Simulation summary

Formula & Symmetry & Theory & Remark & max. atomic moment [μ_B] & Volume magnetization μ$_{0M}$ [T] & Modulus of the electron spin polarization P(E$_F$) [%] & Energetic preference for ferromagnetism over the lowest-lying alternative ordering [meV per magnetic atom] \\
\hline
VOSe & P1 & r2SCAN+rVV10 & the magnetic order is undecided & 1.28 & 0.25 & 40 & 0.0 \\